PbBAsO5 [P31], hole carriers by r²SCAN with spin–orbit coupling → Seebeck coefficient at 600 K (doping 1e+18 per cm³) 734 μV/K, Seebeck coefficient at 600 K (doping 1e+19 per cm³) 535 μV/K, Seebeck coefficient at 600 K (doping 1e+20 per cm³) 337 μV/K, Seebeck coefficient at 600 K (doping 1e+21 per cm³) 138 μV/K
Rb4LiSn8TeI3Cl16 [P1] by HSEsol → net moment 0.00 μB/atom
MoIr2 [Pnma] by r2SCAN (remark: metallic, and in good metals electrons carry most of the heat) → bulk over shear modulus 1.76, longitudinal sound speed 5.81 km/s, transverse sound speed 3.30 km/s, mean sound speed 3.67 km/s, Debye temperature 448 K, minimum lattice thermal conductivity 1.2 W/(m K)
Mg2Cr8Pd9Pt4Cu [P4/mmm], (001) surface by RPBE → adsorption energy of O by RPBE 0.15 eV, adsorption energy of CO by RPBE -1.18 eV, adsorption energy of O less that of CO by RPBE 1.33 eV